Ba2TiNbO6 [P4/mmm] by MACE-MPA-0 (machine-learned potential) → conventional cell volume (Z = 1) 137.9 Å³
NaCd₂GaO₄ [I4̄2m, no. 121] by r2SCAN+rVV10 (remark: doubtful: it relaxed to a cell whose proportions differ from the given one's by over 8%) → unit cell volume (16 atoms) 226.2 Å³